{"formula": "glassy Si0.36Al0.35Hf0.29O1.327N0.332", "xc": "r2SCAN+rVV10", "remark": "a learned potential made the glass", "constant-volume specific heat (harmonic approximation, 100 K) [J/g·K]": 0.155, "constant-volume specific heat (harmonic approximation, 150 K) [J/g·K]": 0.248, "constant-volume specific heat (harmonic approximation, 200 K) [J/g·K]": 0.327, "constant-volume specific heat (harmonic approximation, 250 K) [J/g·K]": 0.393, "constant-volume specific heat (harmonic approximation, 300 K) [J/g·K]": 0.445, "constant-volume specific heat (harmonic approximation, 400 K) [J/g·K]": 0.519}
{"formula": "amorphous Sb17Se73S10", "xc": "r2SCAN+rVV10", "remark": "a learned potential made the glass", "constant-volume specific heat (harmonic approximation, 100 K) [J/g·K]": 0.222, "constant-volume specific heat (harmonic approximation, 150 K) [J/g·K]": 0.259, "constant-volume specific heat (harmonic approximation, 200 K) [J/g·K]": 0.277, "constant-volume specific heat (harmonic approximation, 250 K) [J/g·K]": 0.286, "constant-volume specific heat (harmonic approximation, 300 K) [J/g·K]": 0.292, "constant-volume specific heat (harmonic approximation, 400 K) [J/g·K]": 0.298}
{"formula": "glassy Ge22Sb22Te32Se24", "xc": "r2SCAN+rVV10", "remark": "a learned potential made the glass", "constant-volume specific heat (harmonic approximation, 500 K) [J/g·K]": 0.240, "constant-volume specific heat (harmonic approximation, 600 K) [J/g·K]": 0.241}
{"formula": "glassy 86GeO2–14TiO2 (mol%)", "xc": "r2SCAN+rVV10", "remark": "a learned potential made the glass", "constant-volume specific heat (harmonic approximation, 500 K) [J/g·K]": 0.633, "constant-volume specific heat (harmonic approximation, 600 K) [J/g·K]": 0.661}
{"formula": "glassy As19Se47Te34", "xc": "r2SCAN+rVV10", "remark": "a learned potential made the glass", "constant-volume specific heat (harmonic approximation, 500 K) [J/g·K]": 0.259, "constant-volume specific heat (harmonic approximation, 600 K) [J/g·K]": 0.260}
{"formula": "amorphous Si11As6Se83", "xc": "r2SCAN+rVV10", "remark": "a learned potential made the glass", "constant-volume specific heat (harmonic approximation, 500 K) [J/g·K]": 0.332, "constant-volume specific heat (harmonic approximation, 600 K) [J/g·K]": 0.335}
{"formula": "glassy As28Ge8Te40Se24", "xc": "r2SCAN+rVV10", "remark": "a learned potential made the glass", "constant-volume specific heat (harmonic approximation, 500 K) [J/g·K]": 0.254, "constant-volume specific heat (harmonic approximation, 600 K) [J/g·K]": 0.255}
{"formula": "glassy 50GeO2–50SiO2 (mol%)", "xc": "r2SCAN+rVV10", "remark": "a learned potential made the glass", "constant-volume specific heat (harmonic approximation, 500 K) [J/g·K]": 0.741, "constant-volume specific heat (harmonic approximation, 600 K) [J/g·K]": 0.783}
{"formula": "glassy 82SiO2–6La2O3–8.7BaO–3.3K2O (mol%)", "xc": "r2SCAN+rVV10", "remark": "a learned potential made the glass", "constant-volume specific heat (harmonic approximation, 100 K) [J/g·K]": 0.235, "constant-volume specific heat (harmonic approximation, 150 K) [J/g·K]": 0.344, "constant-volume specific heat (harmonic approximation, 200 K) [J/g·K]": 0.432, "constant-volume specific heat (harmonic approximation, 250 K) [J/g·K]": 0.505, "constant-volume specific heat (harmonic approximation, 300 K) [J/g·K]": 0.565, "constant-volume specific heat (harmonic approximation, 400 K) [J/g·K]": 0.655}
{"formula": "glassy 15.6La2O3–84.4TeO2 (mol%)", "xc": "r2SCAN+rVV10", "remark": "a learned potential made the glass", "constant-volume specific heat (harmonic approximation, 100 K) [J/g·K]": 0.185, "constant-volume specific heat (harmonic approximation, 150 K) [J/g·K]": 0.250, "constant-volume specific heat (harmonic approximation, 200 K) [J/g·K]": 0.296, "constant-volume specific heat (harmonic approximation, 250 K) [J/g·K]": 0.330, "constant-volume specific heat (harmonic approximation, 300 K) [J/g·K]": 0.355, "constant-volume specific heat (harmonic approximation, 400 K) [J/g·K]": 0.387}
{"formula": "glassy Si20Te50S30", "xc": "r2SCAN+rVV10", "remark": "a learned potential made the glass", "constant-volume specific heat (harmonic approximation, 100 K) [J/g·K]": 0.196, "constant-volume specific heat (harmonic approximation, 150 K) [J/g·K]": 0.233, "constant-volume specific heat (harmonic approximation, 200 K) [J/g·K]": 0.257, "constant-volume specific heat (harmonic approximation, 250 K) [J/g·K]": 0.273, "constant-volume specific heat (harmonic approximation, 300 K) [J/g·K]": 0.283, "constant-volume specific heat (harmonic approximation, 400 K) [J/g·K]": 0.296}
{"formula": "glassy 70.8SiO2–12.4B2O3–16.9ZnO (mol%)", "xc": "r2SCAN+rVV10", "remark": "a learned potential made the glass", "constant-volume specific heat (harmonic approximation, 100 K) [J/g·K]": 0.273, "constant-volume specific heat (harmonic approximation, 150 K) [J/g·K]": 0.408, "constant-volume specific heat (harmonic approximation, 200 K) [J/g·K]": 0.523, "constant-volume specific heat (harmonic approximation, 250 K) [J/g·K]": 0.620, "constant-volume specific heat (harmonic approximation, 300 K) [J/g·K]": 0.703, "constant-volume specific heat (harmonic approximation, 400 K) [J/g·K]": 0.831}
{"formula": "melt-quenched amorphous W58Ta37Y5", "xc": "DFT (r2SCAN)", "remark": "a learned potential made the glass; some cells are partly ordered", "constant-volume specific heat (harmonic approximation, 500 K) [J/g·K]": 0.138, "constant-volume specific heat (harmonic approximation, 600 K) [J/g·K]": 0.139}
{"formula": "glassy 59.3Al2O3–17.7Li2O–23TiO2 (mol%)", "xc": "r2SCAN+rVV10", "remark": "a learned potential made the glass", "constant-volume specific heat (harmonic approximation, 500 K) [J/g·K]": 1.05, "constant-volume specific heat (harmonic approximation, 600 K) [J/g·K]": 1.10}
{"formula": "amorphous Si62Al38 oxynitride with 43% N", "xc": "r2SCAN+rVV10", "remark": "a learned potential made the glass", "constant-volume specific heat (harmonic approximation, 500 K) [J/g·K]": 0.979, "constant-volume specific heat (harmonic approximation, 600 K) [J/g·K]": 1.04}
{"formula": "glassy 79ZrO2–13.3ZnO–2.6Nb2O5–5.1TeO2 (mol%)", "xc": "r2SCAN+rVV10", "remark": "a learned potential made the glass", "constant-volume specific heat (harmonic approximation, 500 K) [J/g·K]": 0.539, "constant-volume specific heat (harmonic approximation, 600 K) [J/g·K]": 0.556}
{"formula": "amorphous Si73Mg15Y12 oxide", "xc": "r2SCAN+rVV10", "remark": "a learned potential made the glass", "constant-volume specific heat (harmonic approximation, 500 K) [J/g·K]": 0.883, "constant-volume specific heat (harmonic approximation, 600 K) [J/g·K]": 0.935}